Computed values

DFT (r2SCAN) gives MnNi3Ge2 [P2_1/m] a total magnetic moment of 0.00 μB per formula unit.
RPBE gives FePt3 [P4/mmm] a magnetic moment per formula unit of 0.00 μB.
r2SCAN+rVV10 predicts that KVBr3 [Pnma] has a total magnetic moment per formula unit of 0.00 Bohr magnetons.
DFT (r2SCAN) gives MnPd2 [P-3m1] a total spin moment of 0.00 μB per formula unit.
DFT (r2SCAN) gives Mg2RhSb [Fm-3m] a net magnetic moment of 0.00 μB/formula unit.
r2SCAN+rVV10 gives VMnSe5 [P21/m] (remark: another spin order may be lower) a net moment of 4.00 μB/formula unit.
vdW-DF2 predicts that Ba2MnS3 [Pnma] (remark: not the ground state) has a net magnetic moment of 5.00 μB per formula unit.
DFT (r2SCAN) gives Hf6Hg2Se [P-62m] a net moment of 0.00 μB/formula unit.
DFT (r2SCAN) predicts that Ag6O8(SO4) [F-43m] has a total spin moment of 0.00 μB per formula unit.
DFT (PBE) predicts that MnZn [Pm-3m] (remark: not the ground state) has a magnetic moment per formula unit of 2.86 μB.
DFT (PBEsol) predicts that rock salt CoO [Fm-3m] (remark: not the ground state) has a magnetic moment per formula unit of 2.93 μB.
DFT (PBE) predicts that Mn3Ru2Ge3 [Cmcm] has a total magnetic moment of 0.00 μB per formula unit.
DFT (PBE) predicts that MnCoNiAl [P4mm] (remark: another spin order may be lower) has a magnetic moment of 4.56 μB per formula unit.
DFT (PBE) predicts that MnPtNi6 [P4/mmm] (remark: another spin order may be lower) has a total spin moment per formula unit of 6.82 μB.
r2SCAN+U gives Mn2In2O7 [Fd-3m] a magnetic moment per formula unit of 6.00 μB.
r2SCAN+rVV10 gives Cd4Mn5SbTe8 [I-4m2] a net magnetic moment of 14.00 μB/formula unit.